First-principles data

crystal	space group	system	method	polarization-dependent absorption edge shift [eV]	absorption coefficient at 589 nm [per μm]	theoretical maximum solar cell efficiency for a film 500 nm thick [%]	high-frequency dielectric constant ε_∞ in the independent-particle approximation
In₃Ir₄Sb₃Te₆	R3, no. 146	gap: HSE06, wavelength: 589, thickness: 500	r²SCAN with independent particles and HSE06's gap	0.14	28.89	21.7	18.12